Calculated properties

DFT-r2SCAN gives Ca8Mg2Al (space group Imm2) an energy above hull of 50 meV/atom, a cohesive energy of 2.20 eV/atom, a states at Fermi level of 0.86 per eV per atom, an unenhanced Sommerfeld coefficient of 22.2 mJ/(mol K²) and a density of 1.68 g/cm³.
DFT-r2SCAN gives FePt4 (space group C2, No. 5) an energy above hull of 89 meV/atom, a cohesive energy of 5.64 eV/atom, a states at Fermi level of 0.61 per eV per atom, an unenhanced Sommerfeld coefficient of 7.25 mJ/(mol K²), a density of 18.63 g/cm³ and a formation energy with spin-orbit coupling of -0.149 eV/atom.
DFT-r2SCAN predicts that α-MoSi2 (space group I4/mmm) has an energy above hull of 0.0 meV/atom, a cohesive energy of 5.46 eV/atom, a states at Fermi level of 0.07 per eV per atom, an unenhanced Sommerfeld coefficient of 0.48 mJ/(mol K²) and a density of 6.30 g/cm³. When it is measured, the Sommerfeld coefficient is 0.57 mJ/(mol K²) (low-temperature specific heat) and the density is 6310 kg/m³ (294 K).
DFT-r2SCAN predicts that Ta2CrFe (space group P4/mmm, No. 123) has an energy above hull of 56 meV/atom, a cohesive energy of 6.01 eV/atom, a states at Fermi level of 0.69 per eV per atom, an unenhanced Sommerfeld coefficient of 6.52 mJ/(mol K²), a density of 13.6 g/cm³ and a formation energy with spin-orbit coupling of -0.008 eV/atom.
DFT-r2SCAN gives ZrNi9Sn2 (space group P4/mmm, No. 123) an energy above hull of 12 meV/atom, a cohesive energy of 4.74 eV/atom, a states at Fermi level of 0.32 per eV per atom, an unenhanced Sommerfeld coefficient of 8.9 mJ/(mol K²), a density of 9.39 g/cm³ and a formation energy with spin-orbit coupling of -0.228 eV/atom.
DFT-r2SCAN predicts that CaAgAu2 (space group Pmmn) has an energy above hull of 63 meV/atom, a cohesive energy of 3.46 eV/atom, a states at Fermi level of 0.28 per eV per atom, an unenhanced Sommerfeld coefficient of 2.68 mJ/(mol K²), a density of 11.15 g/cm³ and a formation energy with spin-orbit coupling of -0.496 eV/atom.
DFT-r2SCAN gives In2Ga4Al (space group Cmmm, No. 65) an energy above hull of 109 meV/atom, a cohesive energy of 2.71 eV/atom, a states at Fermi level of 0.39 per eV per atom, an unenhanced Sommerfeld coefficient of 6.51 mJ/(mol K²) and a density of 6.32 g/cm³.
r²SCAN+rVV10 predicts that InCrTe2 (space group R3m) has an energy above hull of 62 meV/atom, a cohesive energy of 3.21 eV/atom, a states at Fermi level of 0.24 per eV per atom, an unenhanced Sommerfeld coefficient of 2.28 mJ/(mol K²), a density of 6.45 g/cm³ and a formation energy with spin-orbit coupling of -0.350 eV/atom.